{"compound": "tetragonal Pd3Au", "space_group": "I4/mmm", "system": "(100) surface plane, 3.9 Å film", "method": "r2SCAN+SOC", "electronic density of states near the Fermi level (within about 0.2 eV) [states/eV per atom]": 1.730}
{"compound": "tetragonal Pd4CuGaAs", "space_group": "P4/mmm", "method": "DFT-r2SCAN", "11 component of the elastic stiffness tensor in Voigt notation [GPa]": 205, "12 component of the elastic stiffness tensor in Voigt notation [GPa]": 131, "13 component of the elastic stiffness tensor in Voigt notation [GPa]": 147, "33 component of the elastic stiffness tensor in Voigt notation [GPa]": 174, "44 component of the elastic stiffness tensor in Voigt notation [GPa]": 57.1, "66 component of the elastic stiffness tensor in Voigt notation [GPa]": 59.4}
{"compound": "tetragonal LaBi2O4Br", "space_group": "P4/mmm", "system": "-1.6% uniaxial strain along [100]", "method": "vdW-DF3-opt1", "average volume per atom [Å^3/atom]": 18.2}
{"compound": "monoclinic C7H8N2O", "space_group": "P2_1", "method": "r2SCAN+rVV10", "⟨V_Bader⟩(C) [Å^3]": 10.0, "⟨V_Bader⟩(H) [Å^3]": 5.4, "⟨V_Bader⟩(O) [Å^3]": 15.8, "⟨V_Bader⟩(N) [Å^3]": 15.6}
{"compound": "monoclinic CuNbO3(110) deposited on monoclinic Y2SiO5(10-1)", "method": "r2SCAN+rVV10", "interfacial work of separation [J/m2]": 1.37, "shortest interatomic distance across the interface [Å]": 1.92, "interface dipole potential step ΔV [eV]": 0.988}
{"compound": "wurtzite cadmium telluride", "space_group": "P6_3mc", "system": "H_{i} defect", "method": "DFT-HSE06", "(−/+) charge transition level above the VBM [eV]": 1.26, "(−/+) charge transition level below the CBM [eV]": 0.36}
{"compound": "tetragonal TaNbMn2", "space_group": "P4/mmm", "method": "DFT-r2SCAN", "bare conduction-electron plasma energy Ep [eV]": 4.86, "lowest plasmon energy ħω_pl [eV]": 22.04, "αs (opaque sample) [%]": 42, "daylight transmission at 10 nm thickness [%]": 9, "hyperbolic window width [eV]": 0.00, "mean imaginary part of the interband dielectric function from 800 to 2500 nm": 13}
{"compound": "monoclinic Li2Hg2IrO6", "space_group": "C2/m", "method": "DFT-HSE06", "maximum absolute local magnetic moment on Ir (atomic-sphere integration) [Bohr magnetons]": 0.36, "maximum absolute local magnetic moment on O (atomic-sphere integration) [Bohr magnetons]": 0.18}